First-principles data

Ti$_2$Mo$_8$AlNi (space group P$\bar{1}$) | HISS+SOC | calculated band gap: 0.00 eV
V2PdLi (space group P4/mmm) | RPA@r2SCAN | formation energy: 0.07 eV/atom
Al–La–Si–O glass (27.3 at.% Al, 10.3 at.% La, 2 at.% Si and 60.4 at.% O) | r2SCAN (remark: a learned potential made the glass) | static dielectric constant: 13.355
In4Sn (space group C2/m) | r2SCAN | resistivity times mean free path along worst axis: 9.26 ×10⁻¹⁶ Ω m²